Simulation summary

## magnesium titanium boride MgTiB$_4$ (No. 191)
r2SCAN results
R(450 nm): 38 %
R(550 nm): 42 %
R(633 nm): 41 %
R(650 nm): 41 %